DFT results

Cu3Ag7(110) surface in No. 123, thickness t = 8.1 Å | HSE06 (remark: doubtful: it includes the strain energy of another functional's geometry) | surface energy: 1.0 J/m2
BaNaBO3(101) surface in No. 12 | r2SCAN | surface energy: 0.7 J/m2